First-principles data

1. ClRhS (P3m1, No. 156): r2SCAN+rVV10 ΔE_hull 11 meV atom⁻¹, cohesion energy 4.19 eV per atom, density ρ 4.93 g/cm³